First-principles data

PBE0 run on monoclinic ZrO2, complex formed by lanthanum incorporated on the zirconium sublattice and calcium incorporated on the zirconium sublattice (remark: the host may rearrange around Ca_Zr–La_Zr(-1)) finished: (-/3-) transition level above the valence band = 2.12 eV
r2SCAN run on tetragonal Sc4FeAg3 (space group P4/mmm, tetragonal) finished: imaginary part of the interband dielectric function at 3 eV = 9.1, imaginary part of the interband dielectric function at 5 eV = 5.4
r2SCAN run on LaCr6S8 (space group R-3) finished: single-crystal elastic constant C15 = 1.3 GPa
r²SCAN+U run on orthorhombic AgMnO2 (space group Cmcm, orthorhombic) finished: electric field gradient (EFG) Vzz at oxygen nuclei = -4.19 ×10²¹ V/m², asymmetry parameter of the electric field gradient at O = 0.99, unsigned quadrupole coupling constant (QCC) of O = 2.59 MHz, O NQR frequency ν_NQR (highest line) = 0.687 MHz